DFT results

TM gives Ni3PdPt4Pb4 in I4mm (+3% biaxial strain in the (100) plane, other dimensions held) an average DOS within approximately ±0.4 eV of the Fermi level of 0.914 states/eV per atom.

HSE06 hybrid DFT gives ScSe2 in P-1 a high-frequency dielectric constant ε$_∞$ of 7.84, an index of refraction (n) of 2.80, a double refraction of 0.666, an optical reflectivity at photon energies below E$_g$ of 0.224 and a clamped-ion polarisability of 12.6 Å³ per formula unit.